DFT results

crystal, symmetry, method, remark, result
Na3La2(BO3)3, No. 38, r²SCAN, -, dNN(B–O) 1.36 Å; dNN(Na–O) 2.35 Å; dNN(La–O) 2.42 Å
SrLuCuS3, No. 63, PET-OMAD-S (machine-learned potential), without LO-TO splitting, ω_max(Γ) 293 1/cm
TiNi6Al3, No. 11, r²SCAN, -, PDOS(EF) of titanium 3d orbitals per eV per atom of Ti 0.87; PDOS(EF) of nickel 3d orbitals per eV per atom of Ni 0.58; PDOS(EF) of aluminum 3p orbitals per eV per atom of Al 0.28
CdPd3O4, Pm-3n, r²SCAN, -, EFG Vzz (Cd) 0.00 ×10²¹ V/m²; EFG Vzz (O) -8.71 ×10²¹ V/m²; EFG asymmetry parameter η at the O site 0.00; magnitude of the O quadrupole coupling constant 5.39 MHz; highest zero-field quadrupole resonance frequency of the O nuclei 1.62 MHz